DFT results

Q: What does r2SCAN give for amorphous Mg61Ta32Ni7 (remark: a learned potential made the glass; the alloy has partly unmixed; some cells are partly ordered)?
A: The Kubo-Greenwood resistivity at 300 K is 142 μΩ cm.